Sr4CaO5 [C2/m] by DFT-HSE06 => calculated Eg 4.86 eV
triclinic SrBa5C12O12N12 [P-1] by r2SCAN+rVV10 => net magnetic moment μ 0.00 Bohr magnetons per atom
rhombohedral Cr5MgSeS7 [R3m] by DFT-r2SCAN => largest atom-resolved magnetic moment 3.27 μB, spontaneous magnetization 0.70 T, magnitude of the spin polarisation of the Fermi-level density of states 100 %, energy gain of the FM state over the most stable alternative spin configuration 27.8 meV per magnetic atom
orthorhombic Sn2TlO2Br [Cmcm] by HSE06+D3 => net magnetic moment μ 0.00 Bohr magnetons per atom
Si with 9×10¹⁴ cm⁻³ Al at +0.36% strain by VASP (r2SCAN) (remark: the next with an even envelope) => level spacing ΔE (ground to next level) 26.6 meV
monoclinic ScMn2O4H [P2/c] by r2SCAN+rVV10 => ΔHf -2.36 eV per atom
HfSSe [C2/m], +0.75% shear strain between [010] and [001] by PBE+D3(BJ) => wavenumber of the lowest-lying optical phonon at the Brillouin zone centre (negative if imaginary) 55.03 cm-1
hexagonal Zr3Sc2Sb4 [P63/mcm] by DFT-r2SCAN => mass per unit volume 7.01 g/cc, cohesive energy (E_coh) 4.73 eV per atom, density of states at the Fermi energy 0.54 per eV per atom
tetragonal TiPbSe3 [P4mm] by rSCAN (remark: doubtful: the gap is so narrow that the bands may be crossed or inverted) => calculated Eg 0.10 eV
tetragonal SnMgNa2S4 [I-4] by r2SCAN+rVV10 => ΔHf -1.16 eV per atom
hexagonal zinc sulfide, -2% equibiaxial strain in (11-20) by DFT-PBEsol => out-of-plane strain normal to (11-20) 1.977 %
hexagonal Pd6MoZr [P63/mmc] by DFT-r2SCAN => largest atom-resolved magnetic moment 1.82 μB, spontaneous magnetization 0.22 T, magnitude of the spin polarisation of the Fermi-level density of states 77 %, energy gain of the FM state over the most stable alternative spin configuration 66 meV per magnetic atom
cubic Ag3KCl4 [Pm-3m] by DFT-PBE => aggregate shear-wave velocity VS 1.485 km/s, θD from elastic constants 173.0 K
tetragonal Al5Mn8Ta3 [P4/mmm] by DFT-r2SCAN => average volume per atom 14.5 Å³ per atom
triclinic Ca2CN2F2 [P-1] by DFT-HSE06 => average volume per atom 13.6 Å³ per atom
cubic ordered CdSe0.25S0.75 [P-43m] by PET-OMAD-S (machine-learned potential) => bulk modulus B 58 GPa